Calculated properties

Crystal & Symmetry & System & Method & Remark & Result \\
\hline
hafnon (HfSiO$_4$) & - & interstitial Na atom (Na$_{i}$) & r2SCAN with HSE06 band edges & - & emission width at 300 K (hole capture at charge 0) 0.54 eV \\
ZnO & - & O self-interstitial (O$_{i}$) & r2SCAN with HSE06 band edges & further charges may be stable & emission width at 300 K (hole capture at charge -2) 0.47 eV \\
Ca$_2$ZrO$_4$ & Pbam & vacant O site (Va$_{O}$), Wyckoff position 4g (0.23, 0.04, 0) & r2SCAN with HSE06 band edges & further charges may be stable & emission width at 300 K (hole capture at charge +1) 0.66 eV \\
α-AlF3 & R-3c & interstitial W & DD-RSH-CAM & further charges may be stable & emission width at 300 K (electron capture at charge +3) 1.04 eV \\
LaAlO$_3$ & Cmcm & antisite Al on the La sublattice (Al$_{La}$), on the 8e position, fractional coordinates 0.33, 0, 0 & r2SCAN with HSE06 band edges & - & emission width at 300 K (electron capture at charge +1) 0.72 eV \\
SrBe$_2$N$_2$ & I4/mcm & substitutional Mn impurity at the Be site (Mn$_{Be}$) & r2SCAN with HSE06 band edges & further charges may be stable & emission width at 300 K (hole capture at charge 0) 0.58 eV \\
beta-Si$_3$N$_4$ & - & substitutional O impurity at the N site (O$_{N}$), Wyckoff position 2c at (1/3, 2/3, 0.25) & r2SCAN with HSE06 band edges & - & emission width at 300 K (hole capture at charge -1) 0.70 eV \\
CsCdAsSe$_3$ & P2$_1$/c & substitutional Er impurity at the Cd site (Er$_{Cd}$) & r2SCAN+rVV10 with HSE06 band edges & - & emission width at 300 K (hole capture at charge -1) 0.40 eV \\
Sr$_2$ZnP$_2$ & Cmc2$_1$ & Sr self-interstitial (Sr$_{i}$) & r2SCAN+rVV10 with HSE06 band edges & further charges may be stable & emission width at 300 K (hole capture at charge +1) 0.36 eV \\
rhombohedral BaTiO$_3$ & R3m & substitutional Ta impurity at the Ti site (Ta$_{Ti}$) & hybrid DFT (HSE06) & further charges may be stable & emission width at 300 K (hole capture at charge 0) 0.63 eV \\
tetragonal YOF & - & Y self-interstitial (Y$_{i}$) & r2SCAN with HSE06 band edges & - & emission width at 300 K (hole capture at charge +2) 0.62 eV \\
Y$_3$IrO$_6$ & R$\bar{3}$ & antisite Ir on the Y sublattice (Ir$_{Y}$) & r2SCAN with HSE06 band edges & - & emission width at 300 K (hole capture at charge -2) 0.45 eV \\
MgZnSe$_2$ & Cm & antisite Zn on the Se sublattice (Zn$_{Se}$), 2a (0.93, 0, 0.32) & r2SCAN+rVV10 with HSE06 band edges & further charges may be stable & emission width at 300 K (hole capture at charge 0) 0.49 eV \\
scheelite-type SrCrO$_4$ & - & substitutional La impurity at the Sr site (La$_{Sr}$) & r2SCAN with HSE06 band edges & further charges may be stable & emission width at 300 K (hole capture at charge 0) 0.65 eV \\
pseudowollastonite (CaSiO3) & C2/c & N on O's site, site 8f at 0.11 0.33 0.12 & r2SCAN with HSE06 band edges & further charges may be stable & emission width at 300 K (electron capture at charge 0) 0.81 eV \\
wurtzite AlN & P63mc & As on N's site & DD-RSH-CAM & further charges may be stable & emission width at 300 K (electron capture at charge +1) 0.59 eV \\
Na$_2$PdP$_2$O$_7$ & C2/c & interstitial H atom (H$_{i}$) & r2SCAN with HSE06 band edges & - & emission width at 300 K (hole capture at charge 0) 0.71 eV \\
SrIn2Se4 & Fddd & Li on Sr's site, site 16f at 0.12 0.37 0.12 & r2SCAN+rVV10 with HSE06 band edges & further charges may be stable & emission width at 300 K (electron capture at charge 0) 0.34 eV \\
Ag2InBS4 & I-4 & Sn on In's site & r2SCAN with HSE06 band edges & further charges may be stable & emission width at 300 K (hole capture at charge -1) 0.48 eV \\
Ba$_6$Te$_3$SeS$_2$ & C2/m & vacant Te site (Va$_{Te}$), 2a (0, 0, 0) & r2SCAN+rVV10 with HSE06 band edges & further charges may be stable & emission width at 300 K (hole capture at charge +1) 0.41 eV \\
NaPrO$_2$ & I4$_1$/amd & vacant Pr site (Va$_{Pr}$) & r2SCAN with HSE06 band edges & - & emission width at 300 K (electron capture at charge -2) 0.59 eV \\
BaGeSiS4 & P21/m & Si vacancy & r2SCAN+rVV10 with HSE06 band edges & - & emission width at 300 K (electron capture at charge -1) 0.50 eV \\
β-Ba$_2$TiO$_4$ & - & Ba self-interstitial (Ba$_{i}$) & r2SCAN with HSE06 band edges & further charges may be stable & emission width at 300 K (hole capture at charge +1) 0.65 eV \\
8H-SiC & P6$_3$mc & substitutional Al impurity at the Si site (Al$_{Si}$), Wyck. 2b, frac. coords. 1/3 2/3 0.75 & DD-RSH-CAM & further charges may be stable & emission width at 300 K (electron capture at charge 0) 0.43 eV \\